- MgBaGe (P4/nmm): r2SCAN isochoric heat capacity (50 K) 29.7 J/(mol K), isochoric heat capacity (100 K) 53.7 J/(mol K), isochoric heat capacity (200 K) 68.1 J/(mol K), isochoric heat capacity (298 K) 71.7 J/(mol K), isochoric heat capacity (600 K) 74.1 J/(mol K), isochoric heat capacity (1000 K) 74.4 J/(mol K)
- PdTcO₄ (P2₁/c): PBEsol+DMFT electronic heat capacity coefficient γ 14.148 mJ/(mol K²)
- Np2BrCl8 (C2/m): r²SCAN+rVV10 energy above hull 113 meV/atom, cohesive energy 3.86 eV/atom, states at Fermi level 0.33 per eV per atom, unenhanced Sommerfeld coefficient 8.6 mJ/(mol K²), density 3.92 g/cm³, formation energy with spin-orbit coupling -1.882 eV/atom
- Nb₂AsP (Imm2): r2SCAN energy above hull 8 meV/atom, cohesive energy 5.72 eV/atom, states at Fermi level 0.10 per eV per atom, unenhanced Sommerfeld coefficient 0.96 mJ/(mol K²), density 7.22 g/cm³
- CuLa₄Si₃ (Pmm2): r2SCAN energy above hull 61 meV/atom, cohesive energy 4.84 eV/atom, states at Fermi level 0.63 per eV per atom, unenhanced Sommerfeld coefficient 11.84 mJ/(mol K²), density 5.61 g/cm³
- OsMnSi₄ (P4/mmm): PBEsol+DMFT electronic heat capacity coefficient γ 6.648 mJ/(mol K²)
- AlPd₆V (P4/mmm): r2SCAN energy above hull 2 meV/atom, cohesive energy 4.57 eV/atom, states at Fermi level 0.58 per eV per atom, unenhanced Sommerfeld coefficient 11.04 mJ/(mol K²), density 10.26 g/cm³
- nickel monoboride (NiB) (Pnma): r2SCAN energy above hull 10 meV/atom, cohesive energy 5.66 eV/atom, states at Fermi level 0.36 per eV per atom, unenhanced Sommerfeld coefficient 1.72 mJ/(mol K²), density 7.28 g/cm³; vs experimental value: NiB (Cmcm): density 7.195 g/cm³ (X-ray)